compound & method & remark & total dielectric constant (electronic + ionic) \\
\hline
amorphous Ta60Zr32Ba8 oxide & r2SCAN & a learned potential made the glass & 20.2 \\
amorphous Sn41In34Ga25 oxide & r2SCAN & a learned potential made the glass & 13.669 \\